| formula | symmetry | method | result |
|---|---|---|---|
| InSc₂N | No. 194 | r2SCAN | phonon-limited resistivity at 300 K along the best direction in r2SCAN, with any correction for spin-orbit coupling 15.87 μΩ cm |
| Y₄CN | No. 74 | r2SCAN | phonon-limited resistivity at 300 K along the best direction in r2SCAN, with any correction for spin-orbit coupling 50.84 μΩ cm |
| ZrY₂N₂ | No. 71 | r2SCAN | phonon-limited resistivity at 300 K along the best direction in r2SCAN, with any correction for spin-orbit coupling 35.18 μΩ cm |
| Al₂MgSc | No. 131 | r2SCAN | phonon-limited resistivity at 300 K along the best direction in r2SCAN, with any correction for spin-orbit coupling 9.37 μΩ cm; product of density and phonon-limited resistivity at 300 K 27.8 μΩ cm g/cm³ |